Calculated properties

Calculations on MoCoSi$_{4}$ [Cmmm] with PET-OMat-S (machine-learned potential) yield a unit-cell volume (12 atoms) of 157.6 Å³.

With r2SCAN+D3(BJ), we obtain for Hf$_{2}$CS$_{2}$ [I4/mmm] a unit-cell volume of 203.0 Å³ and a number of formula units Z of 2.

Calculations on TaZrSiN [R3m] with PBE yield a unit-cell volume (hexagonal axes) of 177.3 Å³ and a number of atoms in the cell of 12.

Calculations on the Ti-Mo-W-Al compound Ti4MoWAl6 [C2/m, No. 12] with EAM (force field) yield a unit-cell volume of 418.2 Å³ and a number of formula units Z of 2.

Calculations on zinc-blende CdO with HSE06 yield a unit-cell volume (Z = 4) of 130.7 Å³.

With MACE-MPA-0+D3(BJ) (machine-learned potential), we obtain for CdZnSe$_{2}$ [P3m1] a unit-cell volume of 103.0 Å³ and a number of formula units Z of 1.

Calculations on Be$_{2}$OsC$_{6}$N$_{6}$ [Immm] with r2SCAN yield a unit-cell volume (30 atoms) of 564.0 Å³.

Calculations on RuHfGe [Pnma] with PBEsol yield a unit-cell volume (Z = 4) of 193.8 Å³.